First-principles data

Crystal & Space group & Functional & Maximum clamped-ion Pockels coefficient [pm/V] \\
\hline
Ba4O12Ti3Zr & I4mm, tetragonal & DFT (r2SCAN) & 1.19 \\